First-principles data

Compound; Symmetry; Functional; Result
Ca2Au7Ge2; C2/m; r²SCAN; "Drude plasma frequency 4.46 eV; r.m.s. Fermi speed 6.70 ×10⁵ m/s; bulk resistivity × electron mean free path 17.4 ×10⁻¹⁶ Ω m²; smallest intraband plasma frequency 3.39 eV; maximum plasma frequency 5.23 eV; ρλ product along the best axis 13.2 ×10⁻¹⁶ Ω m²"
Sc2Hf3TaN6; C2/m; r²SCAN; "unscreened free-electron (Drude) plasma energy 5.91 eV; minimum unscreened ħω_p over polarizations 4.86 eV; lowest-energy plasmon 3.11 eV; transparency window width above the plasmon energy 0.20 eV; −ε′/ε″ (633 nm) 4.1; solar absorptivity of the opaque material 18 %"
RbAg3Ca4F12; Im-3; r²SCAN + spin-orbit coupling; "valence-band Δ_SO 0.037 eV; VB spin splitting 0.00 meV; coefficient α of the SOC-induced valence-band spin splitting 0.00 eV Å; conduction-band spin splitting 0.00 meV; spin-splitting strength α in the conduction band 0.00 eV Å"
half-Heusler BiPdGd; -; r²SCAN+rVV10; "average vibrational frequency of the gadolinium atoms 109 cm-1; average vibrational frequency of the palladium atoms 113 cm-1; average vibrational frequency of the bismuth atoms 94 cm-1"
film of SmSI(0001) (R-3m) on CuGaS2(110) (I-42d); -; r²SCAN+rVV10; "separation work 0.206 J/m²; smallest cross-interface atomic separation 3.59 Å; interfacial dipole -0.184 eV"
Ca3Pd; Pnma; r²SCAN; "C11 56.0 GPa; C12 23.4 GPa; C13 24.2 GPa; C22 39.9 GPa; C23 14.7 GPa; C33 43.6 GPa"
Zn2As2O7; C2/c; r²SCAN; "O 2p orbital occupancy per atom 5.1; oxygen 2p band centre (filled states only, valence band top at zero) -2.91 eV"
PtRh8; I4/mmm; r²SCAN; "energy width ΔE of the hyperbolic window 0.00 eV; avg. Im ε_inter for λ from 800 to 2500 nm 62"